DFT results

Na3Ba2USe6 (C2/m, #12); r2SCAN+rVV10; electron effective mass mn* (density of states) 11 m_e; effective conduction band density of states (300 K) 8.8e+20 per cm³; energy difference from the first conduction band to the next with the same spin 0.00 eV; density-of-states mass md* for holes 22 m_e; effective density of states for holes at room temperature 2.6e+21 per cm³; valence-band separation Ev1 − Ev2 within the VBM spin channel 0.02 eV
RbSrBr3 (R-3, #148); r2SCAN+rVV10; electron effective mass mn* (density of states) 0.40 m_e; effective conduction band density of states (300 K) 6.2e+18 per cm³; spacing of the two lowest CBs 1.38 eV; hole effective mass 7.5 m_e; density-of-states mass md* for holes 7.2 m_e; effective density of states for holes at room temperature 4.9e+20 per cm³